Computed values

LaMgAu4Sn2 [R-3m]; DFT (r2SCAN); unit cell volume (hexagonal axes): 519.6 Å³; number of formula units Z: 3
LaSiBO5 stillwellite [P3_1]; DFT (r2SCAN); unit cell volume (Z = 3): 277.0 Å³; volume per atom: 11.54 Å³
ScGa2N3 [Imm2]; DFT-PBEsol; volume of the unit cell: 147.5 Å³; number of atoms in the cell: 12; volume per atom: 12.29 Å³
EuTa2S6 [P-3]; DFT (r2SCAN); unit cell volume: 218.2 Å³; number of atoms in the cell: 9
open-framework Si (Si24) [Cmcm]; DFT (r2SCAN); unit cell volume (24 atoms): 520.8 Å³
hexagonal InGaO3 [P6_3/mmc]; DFT-PBEsol; unit cell volume (10 atoms): 115.5 Å³
Mg3CdN2I2 [Cmm2]; PET-OMat-S (machine-learned potential); unit cell volume: 367.3 Å³; number of formula units Z: 2
Hf3Ru2Ni [P4/mmm]; DFT (r2SCAN); volume of the unit cell: 99.12 Å³; number of formula units Z: 1
Sr3Ca3P2Cl6 [I2_13]; DFT (r2SCAN); unit cell volume (56 atoms): 1608 Å³; volume per atom: 28.71 Å³
RbGdHgS3 [Cmcm]; DFT (r2SCAN); volume of the conventional unit cell (Z = 4): 667.2 Å³
perovskite CoInO3 [Pnma]; DFT-PBE; unit-cell volume (20 atoms): 202.8 Å³
LiHg2GaTe4 [I-42m]; DFT (r2SCAN); conventional cell volume: 523.4 Å³; number of atoms in the cell: 16
alpha-Ca; DFT (r2SCAN); unit cell volume (4 atoms): 172.5 Å³
Na2LiAuSe2 [Ibam]; DFT (r2SCAN); volume of the unit cell (Z = 4): 565.0 Å³
Sc4PdAg2Ga [R-3m]; DFT (r2SCAN); unit cell volume (hexagonal axes): 458.6 Å³; number of atoms in the cell: 24; volume per atom: 19.11 Å³
Co3Fe [P-6m2]; SevenNet-0 (machine-learned potential); conventional cell volume (Z = 1): 39.82 Å³
BaPbZr2O6 [Pmm2]; DFT-PBEsol; conventional cell volume (10 atoms): 145.4 Å³
CoReS4 [Cmmm]; DFT-PBEsol; cell volume (12 atoms): 194.3 Å³; volume per atom: 16.19 Å³
Ti2MoAl [Fm-3m]; DFT-PBEsol; cell volume V (16 atoms): 248.4 Å³
GaAl3P2As2 [Amm2]; DFT-PBEsol; volume of the unit cell: 345.3 Å³; number of formula units Z: 2; volume per atom: 21.58 Å³
TePCl [P3m1]; PBEsol+D3; conventional cell volume (3 atoms): 72.18 Å³
BaSm2Se4 [Pnma]; r2SCAN+rVV10; unit cell volume: 833.3 Å³; number of atoms in the cell: 28
NiCdZn2O4 [Amm2]; PET-OMat-S (machine-learned potential); cell volume (Z = 2): 223.6 Å³
Ag [Cmcm]; DFT (r2SCAN); volume of the unit cell (48 atoms): 839.5 Å³; volume per atom: 17.49 Å³
LiGeI3 [R3m]; r2SCAN+D4; unit cell volume (hexagonal axes): 521.9 Å³; number of formula units Z: 3
Cs2LiTlCl6 [Fm-3m]; DFT (r2SCAN); volume of the conventional unit cell (40 atoms): 1133 Å³
BaCaS2 [R-3m]; MACE-MPA-0 (machine-learned potential); volume of the unit cell (hexagonal axes): 341.0 Å³; number of formula units Z: 3
CoCu [P-3m1]; DFT-PBEsol; cell volume (Z = 2): 43.47 Å³
Nb2CoIr [Pmn2_1]; DFT (r2SCAN); unit cell volume: 122.5 Å³; number of atoms in the cell: 8
NaSnNbBiO6 [F-43m]; MACE-MPA-0 (machine-learned potential); unit-cell volume: 607.6 Å³; number of atoms in the cell: 40; volume per atom: 15.19 Å³
tetragonal SrZrO3; SevenNet-0+D3(BJ) (machine-learned potential); unit-cell volume (Z = 4): 282.4 Å³
SnGeF4 [Cmce]; r2SCAN+rVV10; unit cell volume: 776.6 Å³; number of atoms in the cell: 48